{"formula": "Ba3WO5I2", "sg": "Cmcm, No. 63", "xc": "r²SCAN", "unit cell volume [Å³]": 1074, "number of atoms in the cell": 44}